Within r2SCAN+U, V6CuO15 [P-1] is found to have an energy above hull of 18 meV/atom, a states at Fermi level of 0.21 per eV per atom, an unenhanced Sommerfeld coefficient of 11.0 mJ/(mol K²) and a density of 3.86 g/cm³.
Cu6SnWSe8 [F-43m] was studied in r2SCAN, where its vibrational entropy (50 K) equals 82 J/(mol K), its vibrational entropy (100 K) equals 224 J/(mol K), its vibrational entropy (200 K) equals 445 J/(mol K), its vibrational entropy (298 K) equals 594 J/(mol K), its vibrational entropy (600 K) equals 864 J/(mol K) and its vibrational entropy (1000 K) equals 1067 J/(mol K).
Within r2SCAN, CuLaSi [P4/nmm] is found to have an energy above hull of 69 meV/atom, a cohesive energy of 4.76 eV/atom, a states at Fermi level of 0.40 per eV per atom, an unenhanced Sommerfeld coefficient of 2.82 mJ/(mol K²) and a density of 6.06 g/cm³.
CrMnCdS4 [Imma] was studied in r2SCAN, where its energy above hull equals 30 meV/atom, its cohesive energy equals 3.72 eV/atom, its states at Fermi level equals 0.26 per eV per atom, its unenhanced Sommerfeld coefficient equals 4.34 mJ/(mol K²) and its density equals 4.17 g/cm³.
Within r2SCAN, IrRh3Fe [P21/m] is found to have an energy above hull of 32 meV/atom, a cohesive energy of 5.70 eV/atom, a states at Fermi level of 0.95 per eV per atom, an unenhanced Sommerfeld coefficient of 11.20 mJ/(mol K²), a density of 13.6 g/cm³ and a formation energy with spin-orbit coupling of -0.085 eV/atom.
TcZnBa2O6 [Fm-3m] was studied in r2SCAN, where its energy above hull equals 0.0 meV/atom, its cohesive energy equals 5.19 eV/atom, its states at Fermi level equals 0.44 per eV per atom, its unenhanced Sommerfeld coefficient equals 10.4 mJ/(mol K²) and its density equals 6.72 g/cm³.
Within r2SCAN, HoCoGa5 [P4/mmm] is found to have an energy above hull of 0.0 meV/atom, a states at Fermi level of 0.25 per eV per atom, an unenhanced Sommerfeld coefficient of 4.13 mJ/(mol K²) and a density of 8.11 g/cm³.
Within a learned potential, quasi-harmonic to first order, at constant pressure, without any electrons' part, on a structure that the potential relaxed and DFT didn't, rock-salt ZrC is found to have a heat capacity at constant pressure at 300 K by a learned potential of 37.4 J/(mol K). Measurements on it find a heat capacity of 37.9 J/(mol K) (298 K).